r²SCAN run on ZrTi2N4 (space group Fd-3m, cubic) finished: conventional cell volume = 654.1 Å³, number of atoms in the cell = 56, volume per atom = 11.68 Å³
GGA-PBEsol run on KRb3SeSO6 (space group P3m1, trigonal) finished: unit cell volume = 239.4 Å³, number of atoms in the cell = 12, volume per atom = 19.95 Å³
r²SCAN run on Fe11Si5 (space group Pm-3m, cubic) finished: cell volume V (16 atoms) = 169.6 Å³
r²SCAN run on LaCo2Ge2 (space group I4/mmm, tetragonal) finished: unit cell volume = 173.6 Å³, number of formula units Z = 2